Computed values

According to r2SCAN+rVV10, LaBN₂ (space group Cmc2₁) has a unit cell volume of 213.1 Å³ and a number of formula units Z of 4.

According to PET-OMAD-S (machine-learned potential), LiICl2 (space group P63/mmc) has a unit cell volume of 205.1 Å³ and a number of atoms in the cell of 8.

According to r2SCAN, Ir₄MnNb₅ (space group P4/mmm) has a cell volume of 155.7 Å³ and a number of formula units Z of 1.

At the r2SCAN+U+rVV10 level, V₈MgCs₂Si₁₆O₄₆ (space group P1) shows a cell volume (73 atoms) of 1216 Å³ and a volume per atom of 16.66 Å³.

According to AM05, ilmenite zinc tin trioxide has a volume of the unit cell (hexagonal axes, Z = 6) of 347.3 Å³.

According to mBEEF, ZnAgAu₂Zr₂Mg₂ (space group P4̄m2) has a volume of the unit cell of 145.5 Å³, a number of atoms in the cell of 8 and a volume per atom of 18.18 Å³.

According to PBEsol, Sn₂PdAg₃Cu₂ (space group Pm) has a conventional cell volume (Z = 1) of 130.6 Å³ and a volume per atom of 16.33 Å³.

At the PBEsol level, molybdenum hemicarbide (space group Pbcn) shows a cell volume V of 146.2 Å³, a number of atoms in the cell of 12 and a volume per atom of 12.18 Å³.

At the r2SCAN level, BGaAl₂Sb₄ (space group Cm) shows a cell volume V (16 atoms) of 421.3 Å³.

At the r2SCAN level, CdInScSe₃ (space group Cmcm) (remark: doubtful: this method may have relaxed the cell to another structure than the given one) shows a conventional cell volume of 634.9 Å³ and a number of atoms in the cell of 24.

According to PET-OMat-S (machine-learned potential), PtNiGe2 (space group Pmc21) has a unit cell volume of 121.9 Å³ and a number of formula units Z of 2.

At the MS2 level, GeSi3 (space group Pmc21) shows a unit cell volume of 163.6 Å³ and a number of formula units Z of 2.